Computed values

formula, symmetry, case, functional, remark, result
BaIn₂Mg₅, Immm, -, r2SCAN, -, mean Bader basin volume (Ba) 31.7 Å³; mean Bader basin volume (Mg) 14.5 Å³; mean Bader basin volume (In) 59.0 Å³
FeRh4In3, P4/mmm, -, r2SCAN, -, net moment 0.00 μB per atom
alpha-titanium nitride iodide, -, -, r²SCAN+rVV10, -, net moment 0.00 μB per atom
AuCa₂Pt, P4/mmm, -, OFR2, -, calculated band gap 0.00 eV
Rb2NaCoH6, P-3m1, -, HSE06, -, calculated band gap 4.18 eV
CuPd2S4, Fd-3m, -, r2SCAN, -, colour CIELAB (L*) 81; colour CIELAB (a*) -8; colour CIELAB (b*) 10; colour CIELAB (C*) 13
CoNbV(102) slab, Amm2, -, r2SCAN, -, surface energy 2.82 J/m²
β-yttrium tetrahydroborate, -, "H monovacancy (V_H), at the chemical potentials of the host's decomposition phases", r²SCAN with HSE06 band edges, -, formation energy with Fermi level in mid gap 0.75 eV
Ba2RuH6, Fm-3m, "(110) surface, ending in 2 H over Ba2RuH2", r2SCAN, -, filled surface states above valence top 0.32 eV; tensile surface stress averaged over directions 0.4 N/m
FeNi12Rh5, Cmmm, -, r2SCAN, -, resistivity times mean free path along worst axis 11.4 ×10⁻¹⁶ Ω m²; spin polarisation of current 41 %
La3Ga5HfO14, P321, -, r2SCAN, -, mean on site force constant (La) 170 N/m; mean on site force constant (Ga) 366 N/m; mean on site force constant (Hf) 395 N/m; mean on site force constant (O) 216 N/m
CuNiO₄Sn, Imma, -, r²SCAN+U, -, "sizes of spin moments (with spin-orbit coupling, Cu) 0.62 μB; sizes of spin moments (with spin-orbit coupling, Ni) 1.64 μB; net spin moment (with spin-orbit coupling) 1.00 μB per formula unit"
Cu₂O₅Y₂, C2/m, -, r2SCAN, -, mean spins with what they induce (Cu) 0.64 μB
NaLiTe, Pnma, -, AMSET (on r²SCAN's bands), -, mobility of electrons in the photodiode 27.0 cm²/(V s); mobility of holes in the photodiode 13.9 cm²/(V s)
BCuGaNaO₄, I4̄, -, HSE06, -, calculated smallest direct gap 2.728 eV
AuITe, P2₁/c, -, r²SCAN+rVV10 shifted to the HSE06 gap, -, refractive index at long wavelengths 3.48; electronic permittivity 12.1; refractive index at 589 nm 4.55; birefringence at long wavelengths 0.842; birefringence at 589 nm 0.803; onset of direct absorption at 1 per μm 1.46 eV
AuLaPd₆, P4/mmm, -, r2SCAN, -, volume 17.0 Å³ per atom
Ga₄NaSb₃Sn, P4̄3m, -, r²SCAN+rVV10, -, density 5.34 g/cm³; energy above competing phases 54 meV/atom; cohesive energy 2.97 eV/atom; states at Fermi level 0.00 per eV per atom
AlIn₃Sb₄, I4̄2m, O-on-Sb substitution (O_Sb), r²SCAN+rVV10 with HSE06 band edges, -, transition level above valence band (+1/-1) 0.32 eV; transition level below conduction band (+1/-1) 0.51 eV
MgNiIrSn, F-43m, -, r2SCAN, -, reflectance (450 nm) 43 %; reflectance (550 nm) 47 %; reflectance (633 nm) 48 %; reflectance (650 nm) 48 %
AgPdSbTe3, Pnma, -, r²SCAN+rVV10, -, energy of formation -0.17 eV per atom
GeMnPd, Pnma, -, r2SCAN, -, bulk modulus 111 GPa
Ca₂H₆PdPt, Fm3̄m, -, r2SCAN, -, nearest neighbours (Pt–H) 1.82 Å; nearest neighbours (Pd–H) 1.89 Å; nearest neighbours (Ca–H) 2.62 Å
LuTa7O19, P-6c2, at 300 K, r2SCAN, -, frequency below which heat is carried (50%) 72 cm-1; frequency below which heat is carried (90%) 301 cm-1
AuGaZr, P6̄m2, -, r2SCAN, -, colour CIELAB (L*) 80; colour CIELAB (a*) -5; colour CIELAB (b*) 5; colour CIELAB (C*) 7
C₂SiW, R3m, -, HSE06, -, calculated band gap 0.00 eV
Cu₃S₃SeV, R3m, n-type carriers, r²SCAN with spin–orbit coupling, "The undoped crystal's own electrons and holes change the coefficient by 10 μV/K or more up to 10¹⁹ per cm³ at 900 K, and the second set's often at heavier doping and lower temperature too. Those values, of which some even have their sign reversed, hang on the gap, and on giving electrons and holes the same relaxation time. r2SCAN usually makes a gap too narrow. HSE06 gives these bands a gap of 1.88 eV", Seebeck coefficient at 300 K (doping 1e+18 per cm³) -678 μV/K; Seebeck coefficient at 300 K (doping 1e+19 per cm³) -480 μV/K; Seebeck coefficient at 300 K (doping 1e+20 per cm³) -285 μV/K; Seebeck coefficient at 300 K (doping 1e+21 per cm³) -116 μV/K
CaCl₈Sr₃, I4/mmm, -, r²SCAN+D3(BJ)-ATM, -, energy of formation -2.88 eV per atom
AlMg₁₁Sr, C2/m, -, r2SCAN, -, elastic constant (C44) 37.3 GPa; elastic constant (C55) 26.9 GPa; elastic constant (C66) 24.7 GPa; elastic constant (C15) -0.3 GPa; elastic constant (C25) -3.1 GPa; elastic constant (C35) 0.7 GPa
Cu₄PtSi, C2/m, -, r2SCAN, -, states at the Fermi level 0.33 per eV per atom
CaCuO₈W₂, P1̄, -, r²SCAN+U, -, mean spins with what they induce (Cu) 1 μB
rubidium germanium triiodide, Pnma, -, r²SCAN+rVV10, -, energy of formation -0.89 eV per atom